Simulation summary

When tungsten dioxide (WO2) [No. 205] is calculated with r²SCAN, the unit cell volume (12 atoms) is 122.9 Å³ and the volume per atom is 10.24 Å³.
We ran MACE-MPA-0 (machine-learned potential) on Ca2AuPd [No. 123] and found that its unit cell volume (4 atoms) is 92.08 Å³.
When Zr3S2Se2Te2 [No. 156] is calculated with LDA, the unit cell volume (Z = 1) is 217.7 Å³.
We ran EAM (force field) on CuAl4 [I4/mmm] and found that its unit cell volume is 144.6 Å³ and its number of formula units Z is 2.
When NiCu5 [No. 38] is calculated with GGA-PBEsol, the unit cell volume is 133.6 Å³ and the number of formula units Z is 2.
When Ge2SnS3 [No. 164] is calculated with GGA-PBEsol, the unit cell volume (6 atoms) is 123.0 Å³ and the volume per atom is 20.49 Å³.
We ran r²SCAN on TaNi3Pd3Al [No. 42] and found that its unit cell volume (64 atoms) is 849.6 Å³.
When Pd2GaAl2 [P-3m1] is calculated with HSE06, the unit cell volume is 80.02 Å³ and the number of formula units Z is 1.